{"compound": "Fe0.69B0.17Co0.14 glass", "method": "r2SCAN meta-GGA", "remark": "a learned potential made the glass", "mass per unit volume [g/cm3]": 7.56}
{"compound": "SnGeTe3", "space_group": "No. 162", "method": "r2SCAN+rVV10", "theoretical density [g/cm3]": 6.00, "signed distance to the hull of all other phases (positive above) [meV per atom]": -16, "cohesive energy [eV per atom]": 3.17, "density of states at the Fermi energy [per eV per atom]": 0.43}